1. H₂OSrV (I4/mcm, No. 140): r2SCAN Néel temperature TN 622 K, mean-field critical temperature 880 K, Curie-Weiss temperature θCW -822 K, width of the magnon spectrum 164 meV, spin-wave velocity along the fastest direction 72 km/s, slowest spin-wave velocity vsw 44 km/s
2. Cl₉Fe₂Tl₃ (P-3m1, No. 164): r2SCAN+U+rVV10 shifted to the HSE06 gap n(0) 2.15, electronic part of the relative permittivity (εel) 4.64, n(589 nm) 2.30, long-wavelength Δn 0.016, Δn at 589 nm 0.029, Abbe number Vd 8.2
3. AgBr₆RbTl (C2, No. 5): r2SCAN+rVV10 E above hull 59 meV/atom, cohesive energy Ec 2.47 eV atom⁻¹, density ρ 4.61 g/cm³, spin-orbit-corrected formation energy per atom -0.768 eV atom⁻¹
4. Cs₃GeS₃ (C2/m, No. 12): r2SCAN+rVV10 effective hole mass along a direction tilted 4° from the normal to the a–b plane 1.4 m_e, hole effective mass along the b axis 1.4 m_e, mh at 4° to [100] 3.5 m_e
5. CuAl₂O₄ (copper aluminate) (Fd-3m, No. 227): r2SCAN ε2 at 0.5 eV excluding the intraband (Drude) term 3.0, ε2 at 0.75 eV excluding the intraband (Drude) term 3.5, ε2 at 1 eV excluding the intraband (Drude) term 3.3, ε2 at 1.25 eV excluding the intraband (Drude) term 2.9, ε2 at 1.5 eV excluding the intraband (Drude) term 0.37, ε2 at 2 eV excluding the intraband (Drude) term 0.64
6. amorphous Si50K30Zn20 oxide: r2SCAN+rVV10 (remark: a learned potential made the glass; the cells have voids; this method failed its lab check; its conductivities tend to be low) thermal diffusivity D at T = 300 K 0.295 mm²/s
7. BTe (R-3m, No. 166), at 600 K: r2SCAN+rVV10 cubic anharmonicity of the forces at classical thermal amplitudes as a percentage of the harmonic term 20, percent 4-phonon contribution to τ⁻¹ of heat-carrying phonons 11, tunnelling contribution as a percentage of thermal conductivity 0.00
8. Pt₃SnSr₂Zn₄ (P-4m2, No. 115): r2SCAN ε2 at 3 eV excluding the intraband (Drude) term 9.3, ε2 at 5 eV excluding the intraband (Drude) term 4.7
9. C₂InSbV₄ (P-6m2, No. 187): SevenNet-0 (machine-learned potential) K0 152 GPa
10. Al₃Fe₂Mn (P4/mmm, No. 123): SevenNet-l3i5 (machine-learned potential) V/N 12.0 Å3/atom
11. CrMnTiW (F-43m, No. 216): r2SCAN Ti atomic magnetic moment μ(Ti) -0.32 μ_B, W atomic magnetic moment μ(W) -0.32 μ_B, Cr atomic magnetic moment μ(Cr) 0.83 μ_B, Mn atomic magnetic moment μ(Mn) 0.80 μ_B
12. NbNi9Sn2 (P4/mmm): r2SCAN real permittivity ε′ at 633 nm -7.2, Im(ε) at 633 nm 26
13. InMgY (P6₃/mmc, No. 194): r2SCAN electric field gradient (EFG) Vzz at yttrium nuclei -6.19 ×10²¹ V/m², ηQ(Y) 0.00, electric field gradient (EFG) Vzz at magnesium nuclei 1.85 ×10²¹ V/m², ηQ(Mg) 0.00, size of the Mg NMR quadrupolar coupling CQ 8.91 MHz, highest ν_NQR(Mg) 2.67 MHz
14. CrMo₁₄W (P4/mmm, No. 123): r2SCAN elastic tensor component C11 480 GPa, elastic tensor component C12 151 GPa, elastic tensor component C13 151 GPa, elastic tensor component C33 480 GPa, elastic tensor component C44 106 GPa, elastic tensor component C66 105 GPa
15. CdMgTe₂ (P3m1, No. 156): r2SCAN+rVV10 and r2SCAN wavenumber of the most intense Raman band 116 1/cm, integrated intensity of the strongest Raman line as a percentage of the total 45, absolute Raman efficiency of the dominant peak 92 ×10⁻⁹ per cm per sr, Raman efficiency summed over all modes 200 ×10⁻⁹ per cm per sr, average ion-clamped dielectric constant 6.02
16. LuCl₃ (lutetium(III) chloride) (C2/m, No. 12): r2SCAN+rVV10 ΔEf -2.62 eV atom⁻¹; vs experiment: formation enthalpy = -226 kcal/mol (298 K, critical evaluation of experiments)
17. I₃La₂N (C2/m, No. 12), at 300 K: r2SCAN+rVV10 median vg (heat carriers, lowest-κ direction) 0.95 km/s, median lifetime of heat-carrying phonons along the direction of lowest thermal conductivity 22 ps
18. Mg₂Pd₅Sb (Pbam, No. 55): anisotropic Eliashberg theory in r2SCAN Tc (anisotropic Eliashberg, r2SCAN) 0.0 K
19. Ni₉O₁₀Zn (P-1, No. 2), (101) surface plane, terminated by 2 O (out of Ni₂O₂) over 2 Ni (out of Ni₂O₂), Ni₂O₂ and ZnNiO₂: r2SCAN+U outward displacement of the outermost O atoms relative to the slab centre -0.26 Å
20. pentahydrite (MgSO₄·5H₂O): r2SCAN+rVV10 elastic tensor component C44 17.9 GPa, elastic tensor component C55 17.4 GPa, elastic tensor component C66 19.3 GPa, elastic tensor component C14 2.8 GPa, elastic tensor component C15 8.1 GPa, elastic tensor component C16 -13.2 GPa
21. FeGa₂Rh₄Zn (P4/mmm, No. 123): r2SCAN ratio of absorption cross-section to particle volume for a small sphere suspended in water at wavelengths of 400 to 700 nm 12 μm²/μm³, ratio of absorption cross-section to particle volume for a small sphere suspended in water at wavelengths of 700 to 1350 nm 4.8 μm²/μm³
22. Cl₈NaSn₂V (P2/m, No. 10): r2SCAN+U+rVV10 ΔEf -1.37 eV atom⁻¹
23. Lu₃O₆Rh (P2₁/c, No. 14): HSE06 calculated smallest valence-to-conduction band separation at the same k-point 3.87 eV, calculated E_gap with SO coupling 3.72 eV
24. Nb₂Se₄Si (P2₁/c, No. 14): r2SCAN+rVV10 electric field gradient (EFG) Vzz at silicon nuclei -8.09 ×10²¹ V/m², ηQ(Si) 0.51
25. Mg₂TiO₄ (magnesium orthotitanate) (Imma, No. 74): HSE12 calculated E_gap 5.69 eV
26. S₆TiV₂ (C2/m, No. 12): r2SCAN+rVV10 ⟨V_Bader⟩(Ti) 8.5 Å3, ⟨V_Bader⟩(V) 8.7 Å3, ⟨V_Bader⟩(S) 23.7 Å3
27. Al₂PdPt₃Y₂ (P3m1, No. 156): r2SCAN superconducting transition temperature for μ* = 0.10 0.24 K, superconducting transition temperature for μ* = 0.16 0.00 K
28. Co, (0001) film, about 10 Å thick, with Ir for the outermost Co: HISS calculated E_gap 0.00 eV
29. FeNiO₁₂Ta₄ (Cmmm, No. 65), at 300 K: r2SCAN+U frequency at which the normalised accumulated lattice thermal conductivity reaches 50% 74 1/cm, frequency at which the normalised accumulated lattice thermal conductivity reaches 90% 249 1/cm
30. film of SrTiO₃(100) on GaSb(100): r2SCAN+rVV10 separation work 0.77 J/m2, shortest interatomic distance across the interface 2.02 Å, interface dipole potential step ΔV -0.59 eV
31. Nd4Cu2O7 (C2/m): r2SCAN elastic tensor component C11 189 GPa, elastic tensor component C12 69.5 GPa, elastic tensor component C13 87.6 GPa, elastic tensor component C22 234 GPa, elastic tensor component C23 110 GPa, elastic tensor component C33 196 GPa
32. N₂NpSbU (I4mm, No. 107), 237Np Mössbauer effect: r2SCAN Np isomer shift relative to NpAl₂ -2 mm/s